DFT results

In2SeS (Cm), sheet, 1-layer-thick film / PBE+D3(BJ) / cleavage energy: 0.30 J/m2
Zn2NCl (P3m1), sheet, 2 layers / PET-OMAD-S+D3(BJ) (machine-learned potential) / cleavage energy: 0.50 J/m2
HfSSe (P3m1), sheet, 2 layers / PET-OMAD-S+D3(BJ) (machine-learned potential) / cleavage energy: 0.71 J/m2
C (carbon) (Fmmm), sheet, 2 ML / LDA (remark: doubtful: the reference from which the result counts may be unsound) / cleavage energy: 0.14 J/m2
Pt2SSe2Te (P3m1), sheet, 2 ML / PBE+D3(BJ) / cleavage energy: 0.85 J/m2
MoSeTe (P63mc), sheet, 5 ML / PBE+D3(BJ) / cleavage energy: 0.70 J/m2
BiSbSe3 (R3m), sheet, 1-layer-thick film / PBE+D3(BJ) / cleavage energy: 0.41 J/m2
ScSbSe2Te (R3m), sheet, 2 ML / PBE+D3(BJ) / cleavage energy: 0.73 J/m2
InGaSe2 (P-3m1), sheet, 2 layers / PBE+D3(BJ) / cleavage energy: 0.29 J/m2
4H-cadmium iodide, sheet, 3 ML / r²SCAN+D3(BJ) / cleavage energy: 0.20 J/m2
FeS (iron(II) sulfide) (P4/nmm), sheet, 2 ML / PBE+D3(BJ) (remark: doubtful) / cleavage energy: 0.51 J/m2
TiPS3 (R-3), sheet, 1 layer / PBE+D3(BJ) / cleavage energy: 0.44 J/m2